Computed values

With r2SCAN+U+rVV10, we obtain for FeGa2Cl6 (C2/c) a unit cell volume (Z = 4) of 898.6 Å³.
Calculations on CsNa2TaO4 (P3_121) with r2SCAN yield a unit cell volume of 440.9 Å³, a number of formula units Z of 3 and a volume per atom of 18.37 Å³.
Calculations on LuAu3As2 (C2/m) with r2SCAN (remark: doubtful: it relaxed to a cell whose proportions differ from the given one's by over 8%) yield a unit cell volume of 517.4 Å³, a number of formula units Z of 4 and a volume per atom of 21.56 Å³.
Calculations on Na5AuBr4 (C2/m) with HSE06 yield a unit cell volume (Z = 2) of 542.9 Å³.
With r2SCAN, we obtain for Pt3Sn2 (P6_3/mmc) a unit cell volume of 388.4 Å³, a number of atoms in the cell of 20 and a volume per atom of 19.42 Å³.
With r2SCAN, we obtain for HfCu2Ga5 (I4/mmm) a unit cell volume (16 atoms) of 240.2 Å³.
With r2SCAN, we obtain for MnHg7O2 (C2/m) a unit cell volume of 410.2 Å³ and a number of atoms in the cell of 20.
With LDA, we obtain for D019 Ti3Ga (P6_3/mmc) a unit cell volume (8 atoms) of 122.3 Å³.
Calculations on Cs2CdSnF6 (P4/mmm) with r2SCAN yield a unit cell volume of 196.1 Å³ and a number of formula units Z of 1.
With BEEF-vdW, we obtain for tau-manganese aluminum (P4/mmm) a unit cell volume of 26.48 Å³, a number of atoms in the cell of 2 and a volume per atom of 13.24 Å³.
Calculations on TaVMoOs (F-43m) with r2SCAN yield a unit cell volume of 241.4 Å³ and a number of atoms in the cell of 16.
With r2SCAN, we obtain for PdCu3In2 (P-3m1) a unit cell volume (6 atoms) of 91.02 Å³.